{"formula": "hexagonal strontium copper phosphide SrCuP", "sg": "P-6m2", "xc": "r2SCAN meta-GGA", "conventional cell volume (3 atoms) [Å³]": 62.38}
{"formula": "trigonal BC3N", "sg": "P3m1", "xc": "r2SCAN meta-GGA", "conventional cell volume [Å³]": 760.8, "number of formula units Z": 16, "volume per atom [Å³]": 9.510}
{"formula": "tetragonal Sc-Pd-Al compound ScPd5Al4", "sg": "P4/mmm", "xc": "r2SCAN+rVV10", "conventional cell volume (Z = 1) [Å³]": 147.8, "volume per atom [Å³]": 14.78}
{"formula": "W2CSi", "sg": "R-3m", "xc": "r2SCAN meta-GGA", "conventional cell volume (hexagonal axes, Z = 3) [Å³]": 151.2}